Calculated properties

Y6AuC3 [P21/m] by DFT (r2SCAN) → hull distance 50 meV/atom, atomization energy per atom 5.58 eV/atom, Fermi-level density of states 0.54 per eV per atom, bare linear specific-heat coefficient γ_b 12.6 mJ/(mol K²), mass per unit volume 5.96 g/cm^3, formation energy with SOC -0.492 eV/atom
LiEuTbS3 (lithium europium terbium sulfide) [C2/m] by DFT (r2SCAN) → hull distance 1 meV/atom, Fermi-level density of states 0.26 per eV per atom, bare linear specific-heat coefficient γ_b 3.66 mJ/(mol K²), mass per unit volume 5.22 g/cm^3, total magnetic moment without the Tb 4f contribution 0.00 μB per formula unit
intermetallic YNi2Zn10 [Cmcm] by DFT (r2SCAN) → hull distance 21 meV/atom, atomization energy per atom 2.44 eV/atom, Fermi-level density of states 0.39 per eV per atom, bare linear specific-heat coefficient γ_b 11.8 mJ/(mol K²), mass per unit volume 7.64 g/cm^3
Au3Sb (gold antimonide) [Pmmn] by DFT (r2SCAN) → hull distance 88 meV/atom, atomization energy per atom 3.14 eV/atom, Fermi-level density of states 0.38 per eV per atom, bare linear specific-heat coefficient γ_b 3.60 mJ/(mol K²), mass per unit volume 14.41 g/cm^3, formation energy with SOC 0.072 eV/atom
Rh4SiAs3 [Pm] by DFT (r2SCAN) → hull distance 30 meV/atom, atomization energy per atom 5.00 eV/atom, Fermi-level density of states 0.36 per eV per atom, bare linear specific-heat coefficient γ_b 6.88 mJ/(mol K²), mass per unit volume 9.11 g/cm^3
intermetallic SrPd3Ga5 [Cmcm] by DFT (r2SCAN) → hull distance 78 meV/atom, atomization energy per atom 3.72 eV/atom, Fermi-level density of states 0.34 per eV per atom, bare linear specific-heat coefficient γ_b 7.20 mJ/(mol K²), mass per unit volume 7.39 g/cm^3
Ba2RhO4 (barium rhodium oxide) [I41/acd] by DFT (r2SCAN) → hull distance 10 meV/atom, atomization energy per atom 5.13 eV/atom, Fermi-level density of states 0.39 per eV per atom, bare linear specific-heat coefficient γ_b 6.44 mJ/(mol K²), mass per unit volume 6.86 g/cm^3
intermetallic TbCoGa [Pnma] by DFT (r2SCAN) → hull distance 100 meV/atom, Fermi-level density of states 0.48 per eV per atom, bare linear specific-heat coefficient γ_b 3.36 mJ/(mol K²), mass per unit volume 9.01 g/cm^3, total mag. moment w/o 4f contribution 0.00 μB per formula unit
Sc2Mn4Ga3C3 (scandium manganese gallium carbide) [C2/c] by DFT (r2SCAN) → hull distance 0.0 meV/atom, atomization energy per atom 4.77 eV/atom, Fermi-level density of states 0.33 per eV per atom, bare linear specific-heat coefficient γ_b 9.2 mJ/(mol K²), mass per unit volume 6.17 g/cm^3
ZrRhIrAl [F-43m] by DFT (r2SCAN) → hull distance 66 meV/atom, atomization energy per atom 6.46 eV/atom, Fermi-level density of states 0.65 per eV per atom, bare linear specific-heat coefficient γ_b 6.16 mJ/(mol K²), mass per unit volume 10.89 g/cm^3, formation energy with SOC -0.992 eV/atom
InPo [R3m] by r2SCAN+rVV10 → hull distance 0.0 meV/atom, atomization energy per atom 2.84 eV/atom, Fermi-level density of states 0.003 per eV per atom, bare linear specific-heat coefficient γ_b 0.012 mJ/(mol K²), mass per unit volume 7.08 g/cm^3, formation energy with SOC -0.220 eV/atom
YCo2Si2 (yttrium cobalt silicide) [I4/mmm], (100) slab, slab thickness = 3.8 Å by PBEsol+DMFT → coefficient of the T-linear term in the electronic heat capacity 16.910 mJ/(mol K²)
Ca2MgO3 (calcium magnesium oxide) [Pmn21] by PET-MAD, harmonic, on a structure that the potential relaxed and DFT didn't → MLIP ratio of the top to the bottom of the first phonon gap (1 if gapless) 1, MLIP zero-point energy E_ZPE 60.1 meV/atom, S_vib (298 K, MLIP) 112.8 J/(mol K)
intermetallic YPdGa6 [P4/mmm] by DFT (r2SCAN) → hull distance 18 meV/atom, atomization energy per atom 3.62 eV/atom, Fermi-level density of states 0.27 per eV per atom, bare linear specific-heat coefficient γ_b 5.04 mJ/(mol K²), mass per unit volume 6.96 g/cm^3
intermetallic PtPd2Au [P4/mmm] by PBEsol+DMFT → coefficient of the T-linear term in the electronic heat capacity 12.832 mJ/(mol K²)
intermetallic CrMnAu2 [I-4m2] by DFT (r2SCAN) → hull distance 9 meV/atom, atomization energy per atom 3.63 eV/atom, Fermi-level density of states 0.37 per eV per atom, bare linear specific-heat coefficient γ_b 3.44 mJ/(mol K²), mass per unit volume 12.88 g/cm^3, formation energy with SOC -0.259 eV/atom
K4P2O6·4H2O [Cc] by r2SCAN+rVV10, harmonic, at constant volume → lattice specific heat at 298 K in the harmonic approximation (r2SCAN) 353 J/(mol K)
Sr2SbAs2 [P4/mbm] by r2SCAN+rVV10 → hull distance 107 meV/atom, atomization energy per atom 3.51 eV/atom, Fermi-level density of states 0.56 per eV per atom, bare linear specific-heat coefficient γ_b 6.65 mJ/(mol K²), mass per unit volume 5.39 g/cm^3, formation energy with SOC -0.953 eV/atom
Au4Sn2BiSb (gold tin bismuth antimonide) [I4/mmm] by DFT (r2SCAN) → hull distance 42 meV/atom, atomization energy per atom 3.17 eV/atom, Fermi-level density of states 0.46 per eV per atom, bare linear specific-heat coefficient γ_b 8.72 mJ/(mol K²), mass per unit volume 11.86 g/cm^3, formation energy with SOC -0.020 eV/atom
In3AlAs2Sb2 [Fmm2] by DFT (r2SCAN) → lowest optical phonon frequency at Γ (imaginary shown as negative) 51.72 cm⁻¹, average linear thermal expansion coefficient at 300 K 5.381 ppm/K, macroscopic Grüneisen parameter at 300 K 0.661, isobaric heat capacity at 300 K 189.44 J/(mol K), absolute entropy at 298.15 K 306.48 J/(mol K)
TiTaGaC [P-3m1] by PBEsol+DMFT → coefficient of the T-linear term in the electronic heat capacity 3.108 mJ/(mol K²)
ScNiPt6 [P4/mmm] by DFT (r2SCAN) → hull distance 21 meV/atom, atomization energy per atom 5.94 eV/atom, Fermi-level density of states 0.94 per eV per atom, bare linear specific-heat coefficient γ_b 17.68 mJ/(mol K²), mass per unit volume 17.53 g/cm^3, formation energy with SOC -0.565 eV/atom
Sm8CrTe13Cl [Cmc21] by r2SCAN+rVV10 → hull distance 0.0 meV/atom, Fermi-level density of states 0.05 per eV per atom, bare linear specific-heat coefficient γ_b 2.8 mJ/(mol K²), mass per unit volume 7.23 g/cm^3, total mag. moment w/o 4f contribution 2.98 μB per formula unit, formation energy with SOC -1.642 eV/atom
Ca2Au3As [Fmmm] by DFT (r2SCAN) → hull distance 36 meV/atom, atomization energy per atom 3.73 eV/atom, Fermi-level density of states 0.33 per eV per atom, bare linear specific-heat coefficient γ_b 4.68 mJ/(mol K²), mass per unit volume 9.15 g/cm^3, formation energy with SOC -0.846 eV/atom